SrSc2Ni3 (P4/mmm, no. 123) by DFT-r2SCAN → abs. cross section per particle volume (small sphere in water, 400–700 nm) 24 μm²/μm³, abs. cross section per particle volume (small sphere in water, 700–1350 nm) 6.8 μm²/μm³
IrCu4Zn4 (I4/mmm, no. 139) by DFT-r2SCAN → V_zz(Cu) -3.17 ×10²¹ V/m², quadrupole asymmetry parameter for copper 0.82, magnitude of C_Q(Cu) 16.8 MHz, highest NQR transition frequency for Cu 9.31 MHz, V_zz(Zn) -2.75 ×10²¹ V/m², quadrupole asymmetry parameter for zinc 0.97
Ba2Pd2Ga (R-3m, no. 166) by r2SCAN+rVV10 → shortest Pd–Ga bond length 2.61 Å, shortest Ba–Pd bond length 3.23 Å
InAlTe3 (Cc) by r2SCAN+rVV10 → calculated density 5.13 g/cm^3, energy above the convex hull of competing phases -1 meV/atom, E_coh per atom 3.25 eV/atom
RbPu4O12 (C2/m, no. 12) by DFT-HSE06 → computed energy gap 1.56 eV
C4H8ClN (P21/c) by r2SCAN+rVV10 shifted to the HSE06 gap → photon energy at which the direct absorption coefficient reaches 1 μm⁻¹ 6.91 eV, computed energy difference ΔE (absorption onset minus band gap) 0.08 eV, photon energy at which the direct absorption coefficient reaches 10 μm⁻¹ 7.03 eV, linear absorption coefficient (direct transitions, 589 nm) 0.00 per μm, ideal solar conversion efficiency of a 0.5 micron thick PV cell without phonon-assisted absorption 0.0 %
C11H15N5O3 (P-1, no. 2) by r2SCAN+rVV10 → electron density-of-states effective mass 8.2 m₀, effective density of states in the conduction band at room temperature 5.9e+20 cm⁻³, energy distance from the lowest conduction band to the next 0.05 eV, hole eff. mass 37 m₀, hole density-of-states effective mass 14 m₀, effective DOS N_v (T = 300 K) 1.4e+21 cm⁻³
TlY2F7 (Cmmm) by DFT-r2SCAN → formation energy from the elements -3.94 eV/atom